Calculated properties

GGA-PBE gives VNbO$_{4}$ (space group Cmmm) (remark: other calculations of this phase find no net moment) a net moment per formula unit of 1.80 μB.
GGA-PBEsol predicts that Ni$_{4}$SiPd$_{3}$ (space group Pm) (remark: another spin order may be lower) has a net moment per formula unit of 1.04 μB.
r²SCAN gives CaInO(BO$_{3}$) (space group Pnma) a net moment per formula unit of 0.00 μB.
r²SCAN predicts that LiRh$_{2}$Pb (space group Fm$\bar{3}$m) has a net moment per formula unit of 0.00 μB.
r2SCAN+rVV10 predicts that Zr$_{2}$N$_{2}$S (space group P6$_{3}$/mmc) has a net moment per formula unit of 0.00 μB.
r²SCAN predicts that BiInO3 (space group Pna21) has a net moment per formula unit of 0.00 μB.
r²SCAN predicts that KMn$_{5}$Ge$_{3}$ (space group Cmcm) has a net moment per formula unit of 0.00 μB.
rev-vdW-DF2 gives AuSeBr (space group P2$_{1}$/c) a net moment per formula unit of 0.00 μB.
r2SCAN+U predicts that Sr$_{2}$EuFeO$_{5}$ (space group Fmmm) has a net moment per formula unit of 0.00 μB.
HSE gives LiAsCr$_{4}$O$_{8}$ (space group Imm2) a net moment per formula unit of 0.00 μB.
r2SCAN+rVV10 predicts that Rb$_{4}$CdP$_{2}$ (space group R$\bar{3}$m) has a net moment per formula unit of 0.00 μB.
r2SCAN+U gives CdCo15(CO3)16 (space group R-3) a net moment per formula unit of 3.00 μB.